1. monoclinic TiSn₃O₈ (No. 7): HSE06 calculated min. direct gap 3.31 eV, density ρ 6.32 g/cm^3, energy relative to the most stable decomposition products 23 meV atom⁻¹
2. Th3P4-type La₃S₄: r2SCAN α²F-weighted log-average phonon energy from r2SCAN 11.7 meV, clean-limit London penetration depth (r2SCAN) 151 nm, intrinsic coherence length ξ0 from r²SCAN 5 nm, Fermi-surface variation of the superconducting energy gap Δ calculated with r2SCAN 14 %, electron–phonon coupling constant times mean square phonon energy in r2SCAN 360 meV²
3. InNbF6 (R-3m): r2SCAN In 5s electron count per atom (filled states) 1.9, In 5s-band center vs. VBM (occupied states) -0.62 eV, In 5p electron count per atom (filled states) 0.3, In 5p-band center vs. VBM (occupied states) -4.72 eV, Nb 4d electron count per atom (filled states) 2.2, Nb 4d-band center vs. VBM (occupied states) -5.70 eV
4. triclinic BaCa(O₂)₂ (No. 2): r2SCAN first-neighbor distance r(O–O) 1.47 Å, Ca–O nearest-neighbor distance 2.28 Å, Ba–O nearest-neighbor distance 2.69 Å
5. trigonal Mg₂TeSe (No. 156), Hᵢ: DD-RSH-CAM transition level ε(−/+) measured from the VBM 1.87 eV, transition level ε(−/+) measured down from the CBM 1.51 eV
6. monoclinic Bi₂TeO₆ (No. 14), Sb_Te, μi fixed by the host's decomposition phases: r2SCAN with HSE06 band edges (remark: further charges may be stable) ΔEf(q = +1) with the Fermi energy at the VBM 1.34 eV, ΔEf(q = 0) with the Fermi energy at the VBM 1.94 eV, ΔEf(q = -1) with the Fermi energy at the VBM 3.14 eV
7. tetragonal Sr₂Ir₄InSb₃ (No. 115), (101) surface plane, outermost layer a half-occupied layer of Sr, subsurface IrSb and, on the other side, outermost layer a half-occupied layer of Sr, subsurface IrIn: r2SCAN mean E_surf 0.94 J m-2, mean tensile surface stress averaged over in-plane directions 1.9 N/m
8. Pnma PtGe(011) on Fm-3m Ac(111), fit 2: r2SCAN+rVV10 work of separation 2.62 J m-2, shortest nearest-neighbor distance across the interface 3.06 Å, work function of the film minus that of the substrate 1.78 eV
9. triclinic C₂₀H₃₀N₄O₁₀ (No. 2): r2SCAN+rVV10 shifted to the HSE06 gap static index of refraction (electronic only) 1.66, electronic dielectric constant 2.76, refractive index at 589 nm 1.69, Δn (long-wavelength limit) 0.248, birefringence Δn at 589 nm 0.284, Abbe value 30
10. rhombohedral WMoO₆ (No. 160): GW (G0W0@r2SCAN) calculated min. direct gap 3.60 eV, spectral weight of the quasiparticle peak at the VBM 0.72, quasiparticle weight at the conduction band minimum 0.77, calculated SOC-corrected band gap 3.47 eV, calculated smallest same-k valence-to-conduction gap with SOC 3.52 eV
11. triclinic Ni₅(SeO₃)₄Br₂ (No. 2), 600 K: r2SCAN+U a-axis κph within one 100 nm crystallite 1.5 W m-1 K-1, intragrain lattice thermal conductivity along b for a grain size of 100 nm 1.1 W m-1 K-1, lattice contribution to the thermal conductivity along c within one grain of size 100 nm 0.86 W m-1 K-1
12. triclinic SrGe₂O₅ (No. 2): HSE06 calculated maximum gap around the Fermi energy 4.350 eV, calculated HOMO-LUMO gap 4.350 eV